Q: What does SevenNet-0 (machine-learned potential) give for WMoRu5Ag in Amm2?
A: The lowest optical phonon at the zone centre (negative if imaginary) is 39.57 cm⁻¹.

Task: estimate the r2SCAN result for Li3YPt2 intermetallic in P-3m1.
Answer: volume 16.8 Å³ per atom

Task: estimate the r2SCAN result for vanadium boride (V2B) in I4/mcm.
Answer: formation energy -0.61 eV per atom

Task: estimate the SevenNet-0 (machine-learned potential) result for RuKTeO6 in P312 (remark: not the ground state; without LO-TO splitting).
Answer: highest zone-center phonon frequency 571 cm⁻¹

Q: What does r2SCAN give for the Fe(i)–Al(Si) pair in diamond cubic Si?
A: The binding energy (positive if they attract) (Al_Si(-1) + Fe_i(+1) → Al_Si–Fe_i(0)) is 0.68 eV.

Q: What does HSE06 give for the (110) facet of magnesium mercury cadmium selenide (Mg2HgCdSe4) in I-42m (Mg2Se2 termination above HgCdSe2, from the bulk band edges)?
A: The surface ionization energy is 6.27 eV.

Q: What does HSE06 give for potassium aluminum selenide (KAlSe2) in I-42d?
A: The calculated band gap is 3.76 eV.

Task: estimate the r2SCAN result for Sc14HfIn intermetallic in P4/mmm.
Answer: formation energy 0.00 eV per atom

Task: estimate the HSE06 result for PtMgAsO6 in P-31c.
Answer: calculated gap of one spin 4.53 eV

Q: What does r2SCAN+rVV10 with HSE06 band edges give for S(i) in WSeS in P-6m2 (in the growth limit that most favours this defect) (remark: further charges may be stable)?
A: The formation energy with Fermi level in mid gap is 3.69 eV.

In the lab, Pb2Pd3S2 (laflammeite, monoclinic) shows a density of 9.41 g/cm³ (natural mineral, calculated from X-ray cell).
Q: What does r2SCAN give for shandite-type Pb2Pd3S2?
A: The shear modulus is 23.1 GPa, the Young's modulus is 62.1 GPa, the Poisson ratio is 0.35, the density is 9.09 g/cm³, the hydrostatic bulk modulus is 65.3 GPa and the universal anisotropy index is 0.43.

Task: estimate the dielectric-dependent PBE0 result for the interface between a-Nd0.9In0.1O1.5 and Ge (remark: a learned potential made the glass; this method failed its lab check; 4f levels left out).
Answer: calculated insulator gap 4.552 eV